Simulation summary

- Ag2CdSiS4 (Pc, No. 7), (010) surface plane: band alignment in G0W0 (on r2SCAN's bands) surface ionisation energy by G0W0 at the most stable face 7.07 eV, surface electron affinity by G0W0 4.34 eV